DFT results

WMoSe4 (P-6m2), neutral vacancy on the Se sublattice (V_Se), at (0, 0, 0.37), Wyckoff 2g, in the Se-rich regime; r2SCAN+rVV10; ΔEf without atomic relaxation 3.26 eV; change in net magnetisation 0.0 μB
GaAlSb2 (P-4m2), neutral Sb vacancy, Sb-rich; r2SCAN+rVV10; ΔEf without atomic relaxation 4.16 eV
Hg3(BO3)2 (R-3c), neutral Hg vacancy, Hg-rich; r2SCAN+rVV10; ΔEf without atomic relaxation 4.18 eV; change in net magnetisation 2 μB
CaAuGa (Pnma), neutral vacancy on the Au sublattice (V_Au), at the Au-rich extreme; r²SCAN; ΔEf without atomic relaxation 2.24 eV
RbLaSiS4 (Pnma), neutral vacancy on the Rb sublattice (V_Rb), at the Rb-rich extreme; r2SCAN+rVV10; ΔEf without atomic relaxation 4.67 eV
MgSn(BO3)2 (R-3), neutral vacancy on the Mg sublattice (V_Mg), at the Mg-rich extreme; r²SCAN; ΔEf without atomic relaxation 11.41 eV; change in net magnetisation 2 μB
CaY2S4 (Pnma), neutral S vacancy, site 4c at 0.03 0.25 0.88, S-rich; r²SCAN; ΔEf without atomic relaxation 5.01 eV
Pd3Bi2S2 (C2/m), neutral vacancy on the Pd sublattice (V_Pd), at (0, 0.22, 0), Wyckoff 4g, in the Pd-rich regime; r²SCAN; ΔEf without atomic relaxation 1.36 eV; change in net magnetisation 0.0 μB